Computed values

Within r²SCAN, Ba3V2O7 (I4/mmm) is found to have a total spin moment of 0.00 μB/formula unit.